Task: estimate the PBEsol+DMFT result for Ni2Pd2GeSi (P4/mmm).
Answer: Sommerfeld parameter γ 6.378 mJ/(mol K²)

Task: estimate the PBEsol+DMFT result for AgNiCuAl (Pmmm).
Answer: Sommerfeld parameter γ 4.920 mJ/(mol K²)

Q: What does PBEsol+DMFT give for Al3CuRh2Pt2 (No. 47) ((1+1) SL)?
A: The Sommerfeld parameter γ is 4.656 mJ/(mol K²).

Task: estimate the PBEsol+DMFT result for TiSnGe2Te2 (No. 99).
Answer: Sommerfeld parameter γ 5.562 mJ/(mol K²)